DFT results

With DFT (r2SCAN), we obtain for Li6Ac2As3P (space group Cm) a bulk modulus of 52 GPa.